Within r2SCAN+rVV10, a randomly substituted solid solution of Al0.511Ga0.489Sb in F-43m, no. 216 is found to have a formation energy from the elements of -0.2 eV atom⁻¹.

Within rev-vdW-DF2, thorium silicide (Th3Si2) in P4/mbm, no. 127 is found to have a formation energy from the elements of -0.7 eV atom⁻¹. When it is measured, the formation enthalpy is -279.6 kJ/mol (298 K).